Simulation summary

We ran r²SCAN on IrAl3 (P63/mmc) and found that its −ΔE for reaction with Mg(s) is 0.00 eV per Mg atom and its first-stage gravimetric Mg uptake capacity is 0.0 %.